Simulation summary

crystal; symmetry; method; remark; result
Co2MgMn; P4/mmm; DFT (PBEsol); -; "unit cell volume (Z = 1) 48.01 Å³; volume per atom 12.00 Å³"
CuInO2; C2/m; DFT-LDA; -; volume of the unit cell (Z = 2) 105.4 Å³
LaPRh; P63/mmc; SevenNet-0 (machine-learned potential); -; cell volume (6 atoms) 123.4 Å³
O11S2Si6; C2; HSEsol; -; "conventional cell volume (Z = 2) 616.0 Å³; volume per atom 16.21 Å³"
ClIn; Cmcm; DFT (PBEsol); -; "unit cell volume (8 atoms) 219.4 Å³; volume per atom 27.42 Å³"
Y3Ga2InN6; C2/m; r2SCAN+D3(BJ)-ATM; -; volume of the conventional unit cell (24 atoms) 306.4 Å³
TiPtSi2; Pmn21; DFT (PBE); -; "volume of the conventional unit cell 116.9 Å³; number of atoms in the cell 8"
B2BeV2; Immm; r2SCAN meta-GGA; -; "cell volume V (10 atoms) 86.90 Å³; volume per atom 8.690 Å³"
Ca4O11Ti4; P1; r2SCAN+rVV10; -; "cell volume 223.6 Å³; number of formula units Z 1"
Zr2HfN3; P-3m1; r2SCAN meta-GGA; -; "conventional cell volume 71.44 Å³; number of formula units Z 1"
BrI2Rb3; P-3m1; HSE06 hybrid DFT; -; "unit cell volume 290.3 Å³; number of formula units Z 1"
MnPaSi3; I4mm; r2SCAN meta-GGA; -; "volume of the unit cell (10 atoms) 159.2 Å³; volume per atom 15.92 Å³"
CaO4W; P2/c; r2SCAN meta-GGA; -; volume of the unit cell (Z = 2) 152.5 Å³
AgPtW6; Pm-3; DFT (PBEsol); -; "volume of the conventional unit cell 124.8 Å³; number of formula units Z 1"
CaGaInS4; P4/nbm; SevenNet-0 (machine-learned potential); -; "cell volume V (14 atoms) 333.1 Å³; volume per atom 23.79 Å³"
FeO3Sc; R32; MACE-MPA-0 (machine-learned potential); not the ground state; volume of the unit cell (hexagonal axes, Z = 6) 341.9 Å³